DFT results

## LaY$_{3}$Fe$_{4}$C$_{4}$ (space group I4mm, no. 107)
PBEsol+DMFT results
electronic heat capacity coefficient γ: 30.37 mJ/(mol K²)

## Ir$_{4}$Co (space group R$\bar{3}$m, no. 166)
PBEsol+DMFT results
electronic heat capacity coefficient γ: 25.185 mJ/(mol K²)